DFT results

- intermetallic VZnCd2In3 in C2/m: PBEsol unit cell volume (14 atoms) 287.5 Å³
- Ca2PI in R-3m: PET-OMat-S (machine-learned potential) unit cell volume (hexagonal axes, Z = 3) 360.5 Å³
- neodymium tantalum sulfide NdTa3S6 in R32: PBE unit cell volume (hexagonal axes) 623.4 Å³, number of atoms in the cell 30
- copper cobalt selenide Cu2CoSe3 in C2/m: r2SCAN+rVV10 unit cell volume (24 atoms) 438.2 Å³
- tungsten molybdenum carbide W4MoC5 in C2: r2SCAN unit cell volume 208.0 Å³, number of formula units Z 2
- sphalerite (ZnS): PBEsol unit cell volume 154.1 Å³, number of formula units Z 4, volume per atom 19.26 Å³
- hafnium titanium carbide HfTiC2 in P4/mmm: PBEsol unit cell volume (4 atoms) 44.64 Å³, volume per atom 11.16 Å³
- TaSi in Pm-3m: PW91 unit cell volume 31.51 Å³, number of atoms in the cell 2, volume per atom 15.75 Å³
- iron oxide Fe2O3 in R-3c: PBE unit cell volume (hexagonal axes, Z = 6) 266.8 Å³
- magnesium cadmium zinc oxide MgCdZn2O4 in I-42m: vdW-DF3-opt2 unit cell volume (16 atoms) 207.8 Å³
- wurtzite AlAs in P63mc: rSCAN unit cell volume (Z = 2) 91.58 Å³
- intermetallic Ti2NbAl5 in I4/mmm: r2SCAN unit cell volume 253.9 Å³, number of formula units Z 2, volume per atom 15.87 Å³
- strontium silver telluride SrAg2Te2 in I4/mmm: PET-OMAD-S (machine-learned potential) unit cell volume 265.6 Å³, number of formula units Z 2
- MgTiRhIn in F-43m: r2SCAN unit cell volume 265.9 Å³, number of atoms in the cell 16
- cobalt oxide CoO2 in I41/amd: r2SCAN unit cell volume 113.9 Å³, number of formula units Z 4, volume per atom 9.490 Å³
- Ag2GaSbSe4 in Cmme: PBEsol unit cell volume 681.9 Å³, number of formula units Z 4
- As4SeS in P3m1: LDA unit cell volume 240.2 Å³, number of atoms in the cell 12
- intermetallic NiIrSn2 in Pmma: r2SCAN unit cell volume (Z = 2) 147.2 Å³
- Mg4S3Te in Amm2: MACE-MPA-0 (machine-learned potential) unit cell volume 414.5 Å³, number of atoms in the cell 16
- Ag8AuV7F48 in C2/m: r2SCAN unit cell volume (Z = 2) 1915 Å³
- Mg3Zn3SSe5 in Cm: PBE unit cell volume 590.2 Å³, number of formula units Z 2, volume per atom 24.59 Å³
- thorium indium germanide Th2InGe2 in P4/mbm: r2SCAN unit cell volume (10 atoms) 249.5 Å³
- yttrium scandium selenide YScSe3 in Pnma: r2SCAN unit cell volume 486.0 Å³, number of atoms in the cell 20
- GaAl3As2Sb2 in P3m1: PBE unit cell volume 215.0 Å³, number of formula units Z 1
- NiSn2Te3 in Pc: r2SCAN+rVV10 unit cell volume 1948 Å³, number of atoms in the cell 72, volume per atom 27.06 Å³
- lanthanum gadolinium oxide La2Gd4O9 in C2/m: r2SCAN unit cell volume 459.0 Å³, number of atoms in the cell 30
- intermetallic Pd9AuSn2 in P-3m1: MACE-MPA-0 (machine-learned potential) unit cell volume (12 atoms) 197.4 Å³, volume per atom 16.45 Å³
- europium gold silicide EuAuSi in I41md: r2SCAN unit cell volume 273.5 Å³, number of atoms in the cell 12
- gallium aluminum nitride Ga3AlN4 in P3m1: r2SCAN unit cell volume 91.16 Å³, number of atoms in the cell 8
- intermetallic RuRhAl2 in P4/mmm: vdW-DF-cx unit cell volume 53.47 Å³, number of formula units Z 1, volume per atom 13.37 Å³
- Sc2SiTe in R-3m: HSE06 unit cell volume (hexagonal axes, Z = 3) 275.9 Å³
- tungsten titanium oxide WTi3O8 in Immm: PBEsol (remark: doubtful) unit cell volume 255.1 Å³, number of formula units Z 2